Simulation summary

RPBE gives the (103) facet of RhPt$_2$ [I4/mmm, No. 139] an oxygen adsorption energy calculated with the RPBE functional of 0.79 eV, an OH adsorption energy (RPBE) of 0.45 eV and a RPBE-calculated ΔE$_{ads}$(O) − ΔE$_{ads}$(OH) of 0.34 eV.